| Formula | Symmetry | Method | Energy of bipolar splitting [eV] |
|---|---|---|---|
| Tl3FeCl5 | I4/mcm | DFT (r2SCAN) | 0.00 |
| Co(VO)2(PO4)2·4H2O | I4/m | r2SCAN+U | 0.00 |